Computed values

We ran r2SCAN meta-GGA on SrRh4Ga6 [P-6m2, #187] and found that its ΔE_hull is 108 meV/atom, its E_coh per atom is 4.28 eV atom⁻¹, its DOS at the Fermi level is 0.47 per eV per atom, its bare Sommerfeld coefficient is 12.1 mJ/(mol K²) and its D_calc is 8.32 g/cc.
When MnIrSe4 [P2/m, #10] is calculated with r2SCAN+rVV10, the ΔE_hull is 55 meV/atom, the E_coh per atom is 4.14 eV atom⁻¹, the DOS at the Fermi level is 0.39 per eV per atom, the bare Sommerfeld coefficient is 5.52 mJ/(mol K²), the D_calc is 7.73 g/cc and the E_form (SOC) is -0.499 eV atom⁻¹.
We ran r2SCAN meta-GGA on Y8CN3S3 [R-3m, #166] and found that its ΔE_hull is 26 meV/atom, its E_coh per atom is 6.05 eV atom⁻¹, its DOS at the Fermi level is 0.33 per eV per atom, its bare Sommerfeld coefficient is 11.6 mJ/(mol K²) and its D_calc is 5.07 g/cc.
We ran r2SCAN meta-GGA on CaGaSi [I4_1md, #109] and found that its ΔE_hull is 24 meV/atom, its E_coh per atom is 3.71 eV atom⁻¹, its DOS at the Fermi level is 0.35 per eV per atom, its bare Sommerfeld coefficient is 2.46 mJ/(mol K²) and its D_calc is 3.61 g/cc. Measurements on CaGaSi (phase not stated) find a Sommerfeld coefficient of 3.9 mJ/(mol K²).
When LaFeSi2 [Cmcm] is calculated with r2SCAN meta-GGA, the ΔE_hull is 3 meV/atom, the E_coh per atom is 5.06 eV atom⁻¹, the DOS at the Fermi level is 0.39 per eV per atom, the bare Sommerfeld coefficient is 3.68 mJ/(mol K²) and the D_calc is 5.60 g/cc.
When Sc6Ge2SiS3 [C2/m, #12] is calculated with r2SCAN meta-GGA, the ΔE_hull is 53 meV/atom, the E_coh per atom is 5.27 eV atom⁻¹, the DOS at the Fermi level is 0.22 per eV per atom, the bare Sommerfeld coefficient is 6.2 mJ/(mol K²) and the D_calc is 3.85 g/cc.
When Ca2IrPd3Si4 [P-4m2, #115] is calculated with r2SCAN meta-GGA, the ΔE_hull is 55 meV/atom, the E_coh per atom is 5.04 eV atom⁻¹, the DOS at the Fermi level is 0.35 per eV per atom, the bare Sommerfeld coefficient is 8.4 mJ/(mol K²), the D_calc is 6.83 g/cc and the E_form (SOC) is -0.806 eV atom⁻¹.
When K3Po2S [P-62m, #189] is calculated with r2SCAN+rVV10, the ΔE_hull is 49 meV/atom, the E_coh per atom is 2.71 eV atom⁻¹, the DOS at the Fermi level is 0.42 per eV per atom, the bare Sommerfeld coefficient is 5.88 mJ/(mol K²), the D_calc is 3.98 g/cc and the E_form (SOC) is -0.879 eV atom⁻¹.
When Sr2Rh4GaSn3 [P-4m2] is calculated with r2SCAN meta-GGA, the ΔE_hull is 21 meV/atom, the E_coh per atom is 4.48 eV atom⁻¹, the DOS at the Fermi level is 0.49 per eV per atom, the bare Sommerfeld coefficient is 11.5 mJ/(mol K²), the D_calc is 7.84 g/cc and the E_form (SOC) is -0.679 eV atom⁻¹.
When HfPt6Zn [P4/mmm, #123] is calculated with r2SCAN meta-GGA, the ΔE_hull is 0.0 meV/atom, the E_coh per atom is 6.04 eV atom⁻¹, the DOS at the Fermi level is 0.65 per eV per atom, the bare Sommerfeld coefficient is 12.32 mJ/(mol K²), the D_calc is 19.04 g/cc and the E_form (SOC) is -0.772 eV atom⁻¹.
When NiAsSe [P2_13, #198] is calculated with r2SCAN meta-GGA, the ΔE_hull is 0.0 meV/atom, the E_coh per atom is 3.66 eV atom⁻¹, the DOS at the Fermi level is 0.52 per eV per atom, the bare Sommerfeld coefficient is 3.69 mJ/(mol K²) and the D_calc is 7.08 g/cc. Experimentally, NiAsSe (jolliffeite, Pa-3) has a density of 7.1 g/cm³ (calculated from X-ray cell).
We ran r2SCAN meta-GGA on La3Pd4Al4 [I-43m, #217] and found that its ΔE_hull is 89 meV/atom, its E_coh per atom is 4.66 eV atom⁻¹, its DOS at the Fermi level is 1.08 per eV per atom, its bare Sommerfeld coefficient is 28.0 mJ/(mol K²) and its D_calc is 6.59 g/cc.
We ran r2SCAN meta-GGA on Ti4CrCo10Ge5 [R-3m, #166] and found that its ΔE_hull is 0.0 meV/atom, its E_coh per atom is 4.87 eV atom⁻¹, its DOS at the Fermi level is 0.25 per eV per atom, its bare Sommerfeld coefficient is 11.8 mJ/(mol K²) and its D_calc is 8.22 g/cc.
When CaLaPd [P2_1/c, #14] is calculated with r2SCAN meta-GGA, the ΔE_hull is 63 meV/atom, the E_coh per atom is 3.88 eV atom⁻¹, the DOS at the Fermi level is 0.87 per eV per atom, the bare Sommerfeld coefficient is 6.12 mJ/(mol K²) and the D_calc is 5.06 g/cc.
When CaIrSn3 [I4mm] is calculated with r2SCAN meta-GGA, the ΔE_hull is 94 meV/atom, the E_coh per atom is 4.22 eV atom⁻¹, the DOS at the Fermi level is 0.34 per eV per atom, the bare Sommerfeld coefficient is 4.00 mJ/(mol K²), the D_calc is 7.77 g/cc and the E_form (SOC) is -0.414 eV atom⁻¹.
When Ag5F [Cmmm, #65] is calculated with r2SCAN meta-GGA, the ΔE_hull is 87 meV/atom, the E_coh per atom is 2.87 eV atom⁻¹, the DOS at the Fermi level is 0.23 per eV per atom, the bare Sommerfeld coefficient is 3.24 mJ/(mol K²) and the D_calc is 9.52 g/cc.
We ran r2SCAN+rVV10 on ZrBi [P4/nmm] and found that its ΔE_hull is 54 meV/atom, its E_coh per atom is 4.72 eV atom⁻¹, its DOS at the Fermi level is 0.55 per eV per atom, its bare Sommerfeld coefficient is 2.58 mJ/(mol K²), its D_calc is 9.82 g/cc and its E_form (SOC) is -0.434 eV atom⁻¹.
We ran r2SCAN meta-GGA on Ni8Au [I4/mmm] and found that its ΔE_hull is 59 meV/atom, its E_coh per atom is 4.46 eV atom⁻¹, its DOS at the Fermi level is 1.28 per eV per atom, its bare Sommerfeld coefficient is 27.09 mJ/(mol K²), its D_calc is 10.86 g/cc and its E_form (SOC) is 0.050 eV atom⁻¹.
We ran r2SCAN meta-GGA on Sr5Pt2Zn5 [C2/m, #12] and found that its ΔE_hull is 42 meV/atom, its E_coh per atom is 2.78 eV atom⁻¹, its DOS at the Fermi level is 0.58 per eV per atom, its bare Sommerfeld coefficient is 16.4 mJ/(mol K²), its D_calc is 5.86 g/cc and its E_form (SOC) is -0.453 eV atom⁻¹.
We ran r2SCAN+rVV10 on K2AgAuTe2 [P-6m2] and found that its ΔE_hull is 2 meV/atom, its E_coh per atom is 3.04 eV atom⁻¹, its DOS at the Fermi level is 0.013 per eV per atom, its bare Sommerfeld coefficient is 0.18 mJ/(mol K²), its D_calc is 5.79 g/cc and its E_form (SOC) is -0.724 eV atom⁻¹.
When Y4FeIn [C2/c, #15] is calculated with r2SCAN meta-GGA, the ΔE_hull is 95 meV/atom, the E_coh per atom is 4.09 eV atom⁻¹, the DOS at the Fermi level is 0.74 per eV per atom, the bare Sommerfeld coefficient is 10.44 mJ/(mol K²) and the D_calc is 5.24 g/cc.
We ran r2SCAN meta-GGA on ZrPd15Sn4 [P4/mmm, #123] and found that its ΔE_hull is 0.0 meV/atom, its E_coh per atom is 4.59 eV atom⁻¹, its DOS at the Fermi level is 0.20 per eV per atom, its bare Sommerfeld coefficient is 9.2 mJ/(mol K²), its D_calc is 11.21 g/cc and its E_form (SOC) is -0.570 eV atom⁻¹.
We ran r2SCAN+rVV10 on Ca3RuBr3 [P2_1/m, #11] and found that its ΔE_hull is 33 meV/atom, its E_coh per atom is 3.98 eV atom⁻¹, its DOS at the Fermi level is 0.24 per eV per atom, its bare Sommerfeld coefficient is 3.92 mJ/(mol K²) and its D_calc is 3.65 g/cc.
When D022 ZrAl3 [I4/mmm] is calculated with r2SCAN meta-GGA, the ΔE_hull is 32 meV/atom, the E_coh per atom is 4.61 eV atom⁻¹, the DOS at the Fermi level is 0.31 per eV per atom, the bare Sommerfeld coefficient is 2.96 mJ/(mol K²) and the D_calc is 4.09 g/cc. As measured, ZrAl3 (tetragonal, I4/mmm) has a density of 4.1 g/cm³. As measured, ZrAl3 (tetragonal, I4/mmm) has a Sommerfeld coefficient of 2.7 mJ/(mol K²).
When LaPd3Zn9 [C2/m, #12] is calculated with r2SCAN meta-GGA, the ΔE_hull is 68 meV/atom, the E_coh per atom is 2.67 eV atom⁻¹, the DOS at the Fermi level is 0.46 per eV per atom, the bare Sommerfeld coefficient is 14.0 mJ/(mol K²) and the D_calc is 8.31 g/cc.
We ran r2SCAN meta-GGA on LaYMn2Si2 [P4mm, #99] and found that its ΔE_hull is 18 meV/atom, its E_coh per atom is 4.60 eV atom⁻¹, its DOS at the Fermi level is 0.53 per eV per atom, its bare Sommerfeld coefficient is 7.56 mJ/(mol K²) and its D_calc is 5.25 g/cc.
When YMgB [Cmcm, #63] is calculated with r2SCAN meta-GGA, the ΔE_hull is 34 meV/atom, the E_coh per atom is 4.34 eV atom⁻¹, the DOS at the Fermi level is 0.51 per eV per atom, the bare Sommerfeld coefficient is 3.63 mJ/(mol K²) and the D_calc is 3.55 g/cc.
We ran r2SCAN+rVV10 on Y6CoBi2 [Imm2] and found that its ΔE_hull is 13 meV/atom, its E_coh per atom is 4.58 eV atom⁻¹, its DOS at the Fermi level is 0.47 per eV per atom, its bare Sommerfeld coefficient is 9.90 mJ/(mol K²), its D_calc is 6.71 g/cc and its E_form (SOC) is -0.543 eV atom⁻¹.
We ran r2SCAN meta-GGA on Ti2Ta2Mo3 [C2/m, #12] and found that its ΔE_hull is 28 meV/atom, its E_coh per atom is 6.15 eV atom⁻¹, its DOS at the Fermi level is 1.05 per eV per atom, its bare Sommerfeld coefficient is 17.36 mJ/(mol K²), its D_calc is 10.74 g/cc and its E_form (SOC) is -0.129 eV atom⁻¹.
We ran r2SCAN meta-GGA on TaCo4Au [F-43m] and found that its ΔE_hull is 25 meV/atom, its E_coh per atom is 5.09 eV atom⁻¹, its DOS at the Fermi level is 0.97 per eV per atom, its bare Sommerfeld coefficient is 13.68 mJ/(mol K²), its D_calc is 13.3 g/cc and its E_form (SOC) is -0.056 eV atom⁻¹.
We ran r2SCAN meta-GGA on RbAu4Ga4 [I4/m] and found that its ΔE_hull is 0.0 meV/atom, its E_coh per atom is 3.20 eV atom⁻¹, its DOS at the Fermi level is 0.17 per eV per atom, its bare Sommerfeld coefficient is 3.51 mJ/(mol K²), its D_calc is 9.86 g/cc and its E_form (SOC) is -0.348 eV atom⁻¹.
We ran r2SCAN meta-GGA on Sc2Cr2Si2C [C2/m] and found that its ΔE_hull is 0.0 meV/atom, its E_coh per atom is 5.11 eV atom⁻¹, its DOS at the Fermi level is 0.50 per eV per atom, its bare Sommerfeld coefficient is 8.33 mJ/(mol K²) and its D_calc is 4.29 g/cc.